Simulation summary

Q: What does r2SCAN give for Sr3Rh2Zn (R-3c)?
A: The reflectance at 450 nm is 42 %, the reflectance at 550 nm is 46 %, the reflectance at 633 nm is 47 % and the reflectance at 650 nm is 48 %.

Task: estimate the r2SCAN result for Sr₂CaPd₇B₂ (R3̄m, No. 166).
Answer: reflectance at 450 nm 48 %, reflectance at 550 nm 51 %, reflectance at 633 nm 54 % and reflectance at 650 nm 54 %